NaH2Cl (#63) by r²SCAN+rVV10 => unit cell volume (Z = 4) 248.8 Å³
Y2CuN (#63) by r2SCAN => conventional cell volume 287.0 Å³, number of atoms in the cell 16, volume per atom 17.94 Å³
HfPt6Sn (#123) by r2SCAN => volume of the conventional unit cell (8 atoms) 129.7 Å³
LiGaCr4Se8 (#216) by r2SCAN => volume of the conventional unit cell 1182 Å³, number of formula units Z 4